Calculated properties

[r2SCAN+rVV10 with HSE06 band edges] rhombohedral K₈At₅Br₃ (R-3m), Br monovacancy, at the allowed chemical potentials that minimize its formation energy (remark: further charges may be stable): formation energy with Fermi level at valence band top (charge +1) = -2.68 eV, formation energy with Fermi level at valence band top (charge 0) = 0.28 eV, formation energy with Fermi level at valence band top (charge -1) = 4.49 eV
[r2SCAN+rVV10 with HSE06 band edges] tetragonal ordered CdTe₀.₅Se₀.₅ (P-4m2), F atom occupying a Se lattice site, at the allowed chemical potentials that minimize its formation energy: formation energy with Fermi level at valence band top (charge +1) = 0.20 eV, formation energy with Fermi level at valence band top (charge -1) = 2.67 eV